monoclinic Al3BNP3 [Cm] | r²SCAN | harmonic mean of the directional hole effective masses: 0.364 m_e | median energy of optical transitions: 5.378 eV